{"formula": "La4Yb", "sg": "#166", "xc": "DFT-LDA", "unit cell volume (hexagonal axes) [Å³]": 474.6, "number of atoms in the cell": 15}
{"formula": "Ag3Pt5", "sg": "Amm2", "xc": "EAM (force field)", "unit cell volume [Å³]": 244.8, "number of formula units Z": 2}
{"formula": "Zr8O", "sg": "P-3m1", "xc": "r2SCAN meta-GGA", "unit cell volume (9 atoms) [Å³]": 190.6}
{"formula": "Al5P3As2", "sg": "#119", "xc": "PET-OMAD-S (machine-learned potential)", "unit cell volume [Å³]": 427.9, "number of atoms in the cell": 20}
{"formula": "CoNi5S8", "sg": "#216", "xc": "DFT (PBEsol)", "unit cell volume (Z = 4) [Å³]": 797.9, "volume per atom [Å³]": 14.25}
{"formula": "Sc2GaAl", "sg": "Cmmm", "xc": "DFT (PBE)", "unit cell volume [Å³]": 153.3, "number of formula units Z": 2}
{"formula": "La4Lu2IrTe2", "sg": "Amm2", "xc": "DFT (PBEsol)", "unit cell volume [Å³]": 496.7, "number of atoms in the cell": 18, "volume per atom [Å³]": 27.59}
{"formula": "Ba6SrNi2W3O18", "sg": "P-3m1", "xc": "r2SCAN meta-GGA", "unit cell volume (30 atoms) [Å³]": 424.2}